crystal & symmetry & method & remark & formation enthalpy [eV/atom] & experiment \\
\hline
Nb$_3$Al$_2$C & P4$_1$32 & r2SCAN & - & -0.6 & - \\
Hf$_4$Ga$_3$Si$_5$ & Cm & PET-OMat-S (machine-learned potential) & - & -0.5 & - \\
SrCaNF & R3m & r2SCAN & - & -2.1 & - \\
VWMoRu & F$\bar{4}$3m & r2SCAN & - & -0.1 & - \\
potassium disilicate & Cc & rev-vdW-DF2 & - & -2.6 & formation enthalpy = -2508.7 kJ/mol (monoclinic, 298 K) \\
Sc$_2$AgAu & P4/mmm & r2SCAN & - & -0.6 & - \\
L12 Ni3Ge & Pm-3m & RPA@PBEsol & doubtful: it includes the strain energy of another functional's geometry & -0.3 & formation enthalpy = -117 kJ/mol \\
Hf3Sn2S5Se5 & P3m1 & rVV10 & - & -1.0 & - \\
CuBe$_4$Zn$_3$P$_5$ & Imm2 & r2SCAN & - & -0.3 & - \\
CaMg$_6$In$_2$ & P4/mmm & r2SCAN & - & -0.2 & - \\
ZrPdAuTl & F$\bar{4}$3m & RPA@r2SCAN & - & -0.4 & - \\
Ca2NiOsO6 & P21/c & r2SCAN & - & -2.1 & - \\